DFT results

Crystal, Symmetry, Theory, Valence-band spin splitting [meV], Linear-in-k valence-band spin-splitting parameter [eV Å], Spin-splitting energy ΔE (CB) [meV], SOC-induced spin-splitting parameter α (conduction band) [eV Å]
TlAcW2O8, C2/c, r2SCAN + SOC, 0.00, 0.00, 0.00, 0.00